| Compound | Space group | System | Theory | Remark | net magnetization [μ_B/atom] |
|---|---|---|---|---|---|
| orthorhombic Ta₅Nb₂V | Pbam | - | r²SCAN | - | 0.00 |
| monoclinic TlCeCr₂O₈ | C2/m | - | r2SCAN+U | - | 0.08 |
| rhombohedral Sr₂ZnTeO₆ | R3̄ | - | r2SCAN+U | - | 0.00 |
| monoclinic Rb₂K₃WO₆ | C2/m | - | r²SCAN | - | 0.08 |
| rhombohedral SmMo₆S₈ | R3̄ | - | r²SCAN | 4f moments left out | 0.00 |
| orthorhombic MnRu₂ | Cmcm | - | r²SCAN | - | 0.00 |
| SrCuCrS3 | Cmcm | spins up-up-down | r²SCAN | - | 0.17 |
| tetragonal FeCo₂AlC | P4/mmm | +2% biaxial strain in the (100) plane, other dimensions held | HSE | - | 1.01 |
| rhombohedral TlFe(SO₄)₂ | R3̄ | - | r2SCAN+U | - | 0.00 |
| tetragonal Rb₂NpF₈ | I4/mmm | - | r2SCAN+U | - | 0.09 |
| monoclinic NaTl₃V₂Cl₉ | C2/m | - | r2SCAN+U+rVV10 | - | 0.00 |
| tetragonal CaCo₄P₂ | P4₂/mnm | - | r²SCAN | - | 0.00 |